DFT results

Within r2SCAN+rVV10 with HSE06 band edges, Cmcm Al2TiO5(010) on R3m GeTe(11-20) is found to have a valence offset (film less substrate) of -4.27 eV and a conduction offset (film less substrate) of -0.250 eV.
BaHfN2(001) (P4/nmm) on a BaZrO3(100) (Pm-3m) substrate was studied in r2SCAN+rVV10 with HSE06 band edges, where its valence offset (film less substrate) equals 1.65 eV and its conduction offset (film less substrate) equals -0.887 eV.